Computed values

Formula & Symmetry & System & Functional & Thickness for an optical density of 3 at 193 nm [nm] & Film's refractive index n at 193 nm & Film's extinction coefficient k at 193 nm \\
\hline
In$_2$PdIr & P4/mmm & gap: HSE06 & r²SCAN, with independent particles & 47 & 1.97 & 2.24 \\